Computed values

## La2AuGe3 (C2/m)
r²SCAN results
avg. Bader charge (La): 1.53 e
avg. Bader charge (Au): -1.21 e
avg. Bader charge (Ge): -0.62 e

## In2Ga2PSb3 (P4mm)
PBEsol results
formation energy per atom: 0.10 eV per atom

## Ca2Mo3O8 (P-1), at 600 K
r²SCAN+U results
3rd-order/2nd-order force ratio in percent for thermal displacements with classical statistics: 23
four-phonon scattering as a percentage of all scattering of heat-carrying phonons: 7
coherence contribution to lattice thermal conductivity in percent: 13

## Cs4PCl (R-3m)
r²SCAN+rVV10 results
ab-plane hole mass: 2.0 m_e

## Mn2Fe3Pt2Pd (Pmm2)
r²SCAN results
remark: not the ground state; doubtful: it relaxed to a cell whose proportions differ from the given one's by over 8%
theoretical band gap: 0.00 eV

## AgCuAl2O4 (P-6m2)
r²SCAN results
2p-projected electron count per O site in the occupied bands: 5.2
occupied O 2p band center relative to the valence band maximum: -4.98 eV

## TaCoNiCu (Pmmm)
r²SCAN+rVV10 results
density of states within about 0.2 eV of the Fermi energy: 1.201 states/eV per atom
mean Fermi speed: 2.022 10⁵ m/s

## SrFeCr2O8 (P-3m1), [11-20] axis strained uniaxially by -1%
r²SCAN results
average strain perpendicular to the loading direction: 0.371 %

## Ba2GeSi3O10 (P21)
r²SCAN results
remark: without LO-TO splitting
highest phonon wavenumber at q = 0 (without LO–TO splitting): 1142 cm⁻¹

## Zr4N3 (C2/m), partner: Al(111)
r²SCAN results
work of adhesion Wad on Al(111) (r2SCAN): 2.24 J/m²
ratio of work of adhesion to work of cohesion for the interface with Al(111) (DFT-r2SCAN): 1.19
γ_int with Al(111) (r2SCAN): 0.76 J/m²

## Pnma ZrGe(110)/I-42d MgSiAs2(110)
r²SCAN+rVV10 results
minimum atom–atom distance between film and substrate: 2.44 Å
interface dipole: -0.686 eV

## BiTeS (C2/m), +1.2% uniaxial strain along [010]
PET-OMAD-S (machine-learned potential) results
lowest Γ-point phonon frequency excluding acoustic modes (imaginary reported as negative): 33.71 cm⁻¹

## SrPd2Zn9 (I41/amd)
r²SCAN results
avg. Bader charge (Sr): 1.37 e
avg. Bader charge (Pd): -0.83 e
avg. Bader charge (Zn): 0.03 e

## Rh5Zn2Sn (I4/mmm), 119Sn Mössbauer parameters
r²SCAN results
tin isomer shift referenced to SnO2 or CaSnO3: 1.33 mm/s
Sn quadrupole splitting: 0.19 mm/s
Sn-site Vzz: -2.35 ×10²¹ V/m²
η of the EFG at Sn: 0.00

## TiZrN2 (P-6m2)
PBEsol+SOC results
remark: doubtful: it includes the strain energy of another functional's geometry
formation energy per atom: -1.79 eV per atom

## CaMgGe (P-62m), holes
r²SCAN with spin–orbit coupling results
remark: The undoped crystal's own electrons and holes change the coefficient by 10 μV/K or more up to 10¹⁸ per cm³ at 300 K, up to 10¹⁹ at 600 K and up to 10²⁰ at 900 K, and the second set's often at heavier doping and lower temperature too. Those values, of which some even have their sign reversed, hang on the gap, and on giving electrons and holes the same relaxation time. r2SCAN usually makes a gap too narrow. HSE06 gives these bands a gap of 0.24 eV
thermoelectric power at 300 K and a carrier density of 1e+18 cm⁻³: 147 uV/K
thermoelectric power at 300 K and a carrier density of 1e+19 cm⁻³: 168 uV/K
thermoelectric power at 300 K and a carrier density of 1e+20 cm⁻³: 64 uV/K
thermoelectric power at 300 K and a carrier density of 1e+21 cm⁻³: 33 uV/K